1. Ba₂MgAlSi₂ (Ibam): r2SCAN meta-GGA Ba atomic magnetic moment μ(Ba) 0.09 μ_B
2. CaCu5-type lanthanum pentanickel: r2SCAN meta-GGA La atomic magnetic moment μ(La) -0.08 μ_B
3. Y₈FeGa₂ (C2/m): r2SCAN meta-GGA Fe atomic magnetic moment μ(Fe) 2.68 μ_B
4. VPd₂Pt₉ (P4/mmm): r2SCAN meta-GGA V atomic magnetic moment μ(V) 1.34 μ_B, Pd atomic magnetic moment μ(Pd) -0.07 μ_B